Calculated properties

Task: estimate the r2SCAN+rVV10 result for ZnAg2Sb (space group P2/m).
Answer: cell volume V (80 atoms) 1557 Å³

Q: What does DFT (r2SCAN) give for Al5RhNi4 (space group P4/mmm)?
A: The volume of the unit cell is 120.4 Å³ and the number of formula units Z is 1.

Q: What does DFT (r2SCAN) give for ZnFe4B4 (space group P-4m2)?
A: The cell volume V (Z = 2) is 156.8 Å³ and the volume per atom is 8.710 Å³.

Q: What does DFT-PBEsol give for NiCaBa (space group P21/m)?
A: The cell volume (Z = 2) is 198.1 Å³.

Task: estimate the PET-OMat-S (machine-learned potential) result for Zr2AuP (space group Amm2).
Answer: unit cell volume 151.8 Å³ and number of formula units Z 2

Q: What does BLYP give for δ-NbN?
A: The volume of the conventional unit cell (Z = 4) is 89.84 Å³.

Task: estimate the optB88-vdW result for CdGe2I6 (space group P-3m1).
Answer: cell volume 340.4 Å³ and number of formula units Z 1

Task: estimate the DFT (r2SCAN) result for SnIn2SrN4 (space group R3m).
Answer: cell volume V (hexagonal axes, Z = 3) 360.7 Å³

Q: What does PET-MAD-S 1.6 (machine-learned potential) give for LiZrIrSi (space group F-43m)?
A: The cell volume is 238.2 Å³, the number of formula units Z is 4 and the volume per atom is 14.89 Å³.

Q: What does r2SCAN+rVV10 give for LaCaBa2Te4 (space group P2/m)?
A: The cell volume (8 atoms) is 299.3 Å³.

Q: What does DFT-PBEsol give for Al2Lu2GeSi (space group Imm2)?
A: The cell volume V is 231.0 Å³, the number of formula units Z is 2 and the volume per atom is 19.25 Å³.

Q: What does SevenNet-0 (machine-learned potential) give for AgAu (space group R-3m)?
A: The cell volume (hexagonal axes) is 108.4 Å³ and the number of formula units Z is 3.

Task: estimate the SevenNet-l3i5 (machine-learned potential) result for Bi (space group C2/m).
Answer: unit cell volume (4 atoms) 136.5 Å³

Task: estimate the DFT (r2SCAN) result for Cs2Zr9C6Bi2Te2 (space group R-3).
Answer: volume of the conventional unit cell (hexagonal axes) 1412 Å³ and number of atoms in the cell 63

Q: What does DFT-PBEsol give for NbScO4 (space group P21/c)?
A: The cell volume V is 141.3 Å³ and the number of atoms in the cell is 12.

Q: What does DFT (r2SCAN) give for AgMg3Ca (space group Cmmm)?
A: The unit-cell volume (20 atoms) is 490.2 Å³.

Task: estimate the DFT (r2SCAN) result for Ba2SrAl2N4 (space group Pnna).
Answer: unit-cell volume (Z = 4) 612.7 Å³ and volume per atom 17.02 Å³

Q: What does SevenNet-0 (machine-learned potential) give for NbTaAsP (space group Imm2)?
A: The unit-cell volume (8 atoms) is 136.5 Å³.

Q: What does DFT (r2SCAN) give for V5AuC2 (space group Immm)?
A: The conventional cell volume is 187.0 Å³ and the number of atoms in the cell is 16.

Q: What does EAM (force field) give for TiWMo2Co12 (space group P-6m2)?
A: The unit-cell volume is 196.2 Å³ and the number of formula units Z is 1.

Q: What does DFT (r2SCAN) give for SnSi (space group R-3m)?
A: The unit cell volume (hexagonal axes, 12 atoms) is 325.0 Å³.

Q: What does DFT-PBE give for wurtzite ZnS?
A: The unit cell volume (Z = 2) is 80.55 Å³.

Q: What does DFT-PBEsol give for InLi3 (space group Fm-3m)?
A: The volume of the unit cell (Z = 4) is 285.9 Å³.

Q: What does PET-MAD-S 1.6 (machine-learned potential) give for Hg2Cd3S3Te2 (space group I-4m2)?
A: The cell volume V is 584.7 Å³ and the number of formula units Z is 2.